We ran LDA (VWN) on DyPtBi (F-43m) (remark: other calculations of this phase find no net moment) and found that its net magnetic moment is 4.83 μB per formula unit.
When Ag2HgGeTe3S (Cm) is calculated with HSEsol, the total spin moment per formula unit is 0.00 μB.
We ran r2SCAN+rVV10 on Be1 Cl3 Hg1 (P-1, #2) and found that its total spin moment is 0.00 μB/formula unit.
We ran r2SCAN meta-GGA on Ir1 O12 Sc6 (R-3, #148) and found that its magnetic moment is 0.00 μB per formula unit.
When CsCl-type ScPd is calculated with r2SCAN+rVV10, the magnetic moment is 0.00 μB per formula unit.
When Ge1 Nb1 Sc1 (P4/nmm, #129) is calculated with GGA-PBEsol, the total magnetic moment is 0.00 μB per formula unit.
When Ba1 Rb1 Sb1 (P63/mmc, #194) is calculated with r2SCAN+rVV10, the total magnetic moment is 0.00 μB per formula unit.
We ran GGA-PBEsol on Fe1 Ir1 Mn1 Ni5 (Pmm2, #25) (remark: another spin order may be lower) and found that its total spin moment is 8.86 μB/formula unit.
We ran r2SCAN+rVV10 on Ti4O5 (I4/m) and found that its net magnetic moment is 0.00 μB per formula unit.
When Co3 Fe2 Ni2 Pt1 (Cmmm, #65) is calculated with EV93 (remark: another spin order may be lower), the total spin moment is 12.44 μB per formula unit.
We ran r2SCAN+U on Gd2 Ni1 O4 (I4/mmm, #139) and found that its magnetic moment is 0.00 μB/formula unit.
When T2-Nb5SiB2 is calculated with GGA-PBE, the magnetic moment is 0.00 μB/formula unit.